CaO2H2(0001) [P-3m1] grown on MgB7(001) [Imma]; r2SCAN+rVV10 with HSE06 band edges; valence offset (film less substrate): -3.52 eV; conduction offset (film less substrate): 0.469 eV
cubic CuBSi4N4 (space group No. 215); PBEsol; volume: 25 Å³/atom
Ti6Fe5Ni (space group Cmmm); r2SCAN; resistivity times mean free path along worst axis: 14.9 ×10⁻¹⁶ Ω m²; spin polarisation of current: 65 %
hexagonal Mo6BaTe3S3 (space group No. 174); r2SCAN+rVV10; net moment: 0.0 μB/atom
MgCdSe2 (space group P-4m2), interstitial Se; r2SCAN+rVV10 with HSE06 band edges; transition level above valence band (+1/0): 0.43 eV; transition level below conduction band (+1/0): 2.06 eV
trigonal CuNa2Rb3F9 (space group No. 164); r2SCAN; mean Bader basin volume (Rb): 23.8 Å³; mean Bader basin volume (Na): 7.5 Å³; mean Bader basin volume (Cu): 6.8 Å³; mean Bader basin volume (F): 14.9 Å³
Ba6GaBiSb (space group P-6); MS-PBEl; density of states within about 0.4 eV of the Fermi level: 0.968 states/eV per atom
monoclinic HfSnK2Se4 (space group No. 10); SevenNet-l3i5 (machine-learned potential); energy of formation: -1.1 eV/atom